[DFT (r2SCAN)] tetragonal yttrium cobalt silicide (YCo9Si4) (I4/mcm): plasma frequency = 2.43 eV, RMS Fermi velocity = 3.05 ×10⁵ m/s, ρλ = 28.3 ×10⁻¹⁶ Ω m², lowest Drude plasma frequency = 2.28 eV, maximum plasma frequency = 2.71 eV, product of resistivity and electron mean free path along the most favourable axis = 23.3 ×10⁻¹⁶ Ω m²
[r2SCAN+rVV10] triclinic lanthanum technetium bromide (La10Tc2Br15) (P-1): per-atom electron population of the occupied La(5d) states = 1.9, La 5d-band center vs. VBM (occupied states) = -3.07 eV, per-atom electron population of the occupied La(4f) states = 0.2, La 4f-band center vs. VBM (occupied states) = -2.53 eV, per-atom electron population of the occupied Tc(4d) states = 6.2, Tc 4d-band center vs. VBM (occupied states) = -2.04 eV
[HISS] L10 VRh, [100] axis strained uniaxially by +2%: density of states within about 0.2 eV of the Fermi energy = 0.758 states/eV per atom, ⟨vF⟩ = 6.083 10⁵ m/s, elastic strain energy = 5.613 meV per atom, uniaxial normal stress (compression negative) = 5.979 GPa
[DFT (r2SCAN)] monoclinic terbium iron silicide (Tb2FeSi2) (C2/m): maximum ρλ over the transport axes = 76.1 ×10⁻¹⁶ Ω m²
[r2SCAN, against HSE06's band edges] tetragonal In2SiTe (I-42d), H_{i}: donor ionisation energy (EC − ED) = 0.09 eV, acceptor transition level relative to the valence band maximum = 0.92 eV, deepest defect energy level (above the VBM or below the CBM, whichever is closer) = 0.09 eV, ΔE_form(H_i, q = +1) at the VBM = 0.74 eV
[MACE-MPA-0 (machine-learned potential)] tetragonal hafnium ruthenium copper silicide (HfRuCuSi2) (I-4m2) (remark: without LO-TO splitting): highest Γ-point phonon frequency = 468 cm-1
[DFT (r2SCAN)] orthorhombic titanium tantalum germanide (Ti3Ta3Ge4) (Amm2): heat of formation = -0.60 eV atom⁻¹
[DFT (r2SCAN)] monoclinic CuTi2O2(PO4)2 (P2_1/c): stiffness matrix element C44 = 52.0 GPa, stiffness matrix element C55 = 54.9 GPa, stiffness matrix element C66 = 70.1 GPa, stiffness matrix element C15 = 13.3 GPa, stiffness matrix element C25 = 9.2 GPa, stiffness matrix element C35 = 21.4 GPa
[DFT (LDA)] rhombohedral sodium gallium indium bromide (NaGaIn2Br6) (R-3): electron effective mass = 1.80 m_e
[hybrid DFT (HSE06)] trigonal ordered Ga0.75Al0.25P0.25As0.75 (P3m1), +2% biaxial (0001) strain at constant perpendicular cell length: lowest q = 0 optical phonon frequency ν_opt (minus sign if imaginary) = 53.77 cm-1
[r2SCAN+rVV10] tetragonal AuSnBi2 intermetallic (P4/nmm): heat of formation = 0.04 eV atom⁻¹
[r2SCAN+rVV10 with HSE06 band edges] film of cubic Cu(111) on rhombohedral ScAlCO(10-11) (remark: this method failed a lab check: a barrier's change between two metals on one substrate): electron Schottky barrier = 0.840 eV, hole Schottky barrier = 0.328 eV
[r2SCAN with HSE06 band edges] monoclinic Al7BN8 (Cm), Sb_{Al}, 4b position, fractional coordinates 0.34, 0.24, 0.17, optimal growth conditions for forming the defect: energy of defect formation with the Fermi level at the gap centre = 3.76 eV
[r2SCAN with HSE06 band edges] RhSbS3 (Pnma), Rh vacancy, in the growth that favours it most (remark: further charges may be stable): energy of defect formation with the Fermi level at the gap centre = 1.39 eV
[DFT (r2SCAN)] La2ScSnC (P4/mmm): band center ε_5s − EF of occupied Sn states = -7.23 eV, per-atom electron population of the occupied Sn(5p) states = 3.0, band center ε_5p − EF of occupied Sn states = -1.93 eV, per-atom electron population of the occupied C(2p) states = 3.3, band center ε_2p − EF of occupied C states = -2.16 eV
[r2SCAN with HSE06 band edges] orthorhombic LiCa7Ge3H3 (Pnma), V_{H}, Wyckoff position 4c at (0.25, 0.25, 0.04), growth conditions giving the defect its lowest formation energy: energy of defect formation with the Fermi level at the gap centre = 0.23 eV